La2Si2O7(001)/CrCl3(0001) interface / r²SCAN+rVV10 / work of separation 0.246 J/m² / shortest distance across 3.03 Å / interface dipole 0.231 eV
Ni(111)/Ru(0001) interface / r²SCAN+rVV10 / work of separation 4.78 J/m² / shortest distance across 2.38 Å / contact potential 0.0460 eV
AlF3(10-14)/Sc2O3(110) interface / r²SCAN+rVV10 / work of separation 1.83 J/m² / shortest distance across 1.80 Å / interface dipole 4.89 eV
Ga(010) bonded to C(111) (diamond type) / r²SCAN+rVV10 (remark: this method failed its lab check) / work of separation 0.89 J/m² / work of adhesion (at most twice the metal's surface energy) 0.89 J/m² / contact angle 109 degrees [measured: Ga on C (graphite): work of adhesion = 0.16 J/m² (1273 K, liquid metal, contact angle)]
WC(10-10)/FeF2(001) interface / r²SCAN+rVV10 (remark: this method failed a lab check: work of separation) / work of separation 1.57 J/m²
KF(100)/Ga2Se3(010) interface / r²SCAN+rVV10 / work of separation 0.40 J/m² / shortest distance across 1.87 Å / interface dipole -1.64 eV
cubic TaN(100)/NdOBr(001) interface / r²SCAN+rVV10 (remark: this method failed a lab check: work of separation) / work of separation 0.554 J/m²
V2B3(010)/4H SiC(10-10) interface / r²SCAN+rVV10 (remark: this method failed a lab check: work of separation) / work of separation 4.25 J/m²
Ba3SnO(100)/Sb2Se3(100) interface / r²SCAN+rVV10 (remark: this method failed a lab check: work of separation) / work of separation 1.52 J/m²
Nb3B2(100)/Ba3Nb2O8(01-12) interface / r²SCAN+rVV10 (remark: this method failed a lab check: work of separation) / work of separation 1.59 J/m²
RhTe(10-10)/AlGaAs2(100) [zincblende (110)] interface / r²SCAN+rVV10 (remark: this method failed a lab check: work of separation) / work of separation 1.19 J/m²
ZnO(10-10)/ZnF2(110) interface / r²SCAN+rVV10 / work of separation 1.15 J/m² / shortest distance across 1.95 Å / interface dipole -0.931 eV
Pb(111)/cubic HfO2(111) interface / r²SCAN+rVV10 (remark: this method failed a lab check: work of separation) / work of separation 0.406 J/m²
SiC(110) (F-43m)/K2Se(110) interface / r²SCAN+rVV10 / work of separation 0.937 J/m² / shortest distance across 2.41 Å / interface dipole 2.58 eV
Ru5Si3(100)/BaTiSi3O9(11-20) interface / r²SCAN+rVV10 (remark: this method failed a lab check: work of separation) / work of separation 1.57 J/m²
P21/m In6S7(001) on Pnma MgB4(100) / r²SCAN+rVV10 / work of separation 0.55 J/m² / shortest distance across 1.97 Å
LiTa3O8(110)/AlInAs2(100) [zincblende (110)] interface / r²SCAN+rVV10 / work of separation 0.770 J/m² / shortest distance across 1.81 Å / interface dipole 0.567 eV
R-3c RhF3(10-14) on I4/mmm CaO2(001) / r²SCAN+rVV10 / work of separation 1.77 J/m² / shortest distance across 1.95 Å / interface dipole 2.98 eV
NbAu2(11-20)/YPd3(100) interface / r²SCAN+rVV10 / work of separation 3.42 J/m² / shortest distance across 2.55 Å / contact potential 0.28 eV
CdZnTe2(100) [zincblende (110)]/In4Te3(010) interface / r²SCAN+rVV10 / work of separation 0.35 J/m² / shortest distance across 2.63 Å / interface dipole 0.38 eV
P-4m2 AlInP2(112) [zincblende (110)] on I-42d ZnGeAs2(110), fit 2 / r²SCAN+rVV10 / work of separation 1.79 J/m² / shortest distance across 2.33 Å / interface dipole -0.11 eV
R-3m PdCoO2(0001) on Pnma SrCO3(100) / r²SCAN+rVV10 (remark: this method failed a lab check: work of separation) / work of separation 1.23 J/m²
Ba3In2O6(001)/ScF3(100) interface / r²SCAN+rVV10 / work of separation 1.50 J/m² / shortest distance across 2.15 Å / interface dipole -3.83 eV
TaTe2(20-1)/In2Ge2O7(110) interface / r²SCAN+rVV10 (remark: this method failed a lab check: work of separation) / work of separation 0.383 J/m²